[GGA-PBE] lithium vanadium disulfide [P-3m1] (remark: not the ground state): net moment per formula unit = 2.00 μB